delafossite AgTaN<sub>2</sub> by PBE -> lowest q = 0 optical phonon frequency ν<sub>opt</sub> (minus sign if imaginary) 50.38 cm⁻¹
AgLaO<sub>2</sub> [R-3m, No. 166] by r2SCAN -> crystal density 5.95 g/cm^3, formation energy with respect to competing phases 23 meV atom⁻¹, atomization energy per atom 5.49 eV per atom
NaBaSb [P-62m, No. 189] by G0W0 with spin-orbit coupling -> theoretical electronic band gap 1.61 eV
omega-phase titanium by PBE -> lowest q = 0 optical phonon frequency ν<sub>opt</sub> (minus sign if imaginary) 135.4 cm⁻¹
PdTl<sub>2</sub> [I4/mcm, No. 140], (110) slab by PBE -> surface energy 0.40 J m-2
cubic potassium fluorosilicate [Fm-3m, No. 225], (110) slab, 5.7 Å film by PET-OMAD-S (machine-learned potential) -> surface energy 0.17 J m-2
NaLiTaNbO<sub>6</sub> [R3, No. 146] by HSE06 -> theoretical electronic band gap 4.64 eV
LaNiSb [P6<sub>3</sub>/mmc, No. 194], compare: mixture by PBEsol -> V<sub>0</sub> (PBEsol) 22.95 Å³ per atom, PBEsol formation energy -0.882 eV per atom
NaCa<sub>2</sub>N [P-3m1, No. 164] by LDA -> theoretical electronic band gap 0.00 eV
Hf<sub>4</sub>GaC<sub>3</sub> [P3m1, No. 156] by r2SCAN -> total magnetic moment per atom 0.00 μB per atom
KRhO<sub>3</sub> [Pm-3m, No. 221] by r2SCAN -> cell volume per atom 12.0 Å³ per atom
KCuZrS<sub>3</sub> [Cmcm, No. 63] by r2SCAN+rVV10 -> crystal density 3.80 g/cm^3, atomization energy per atom 4.88 eV per atom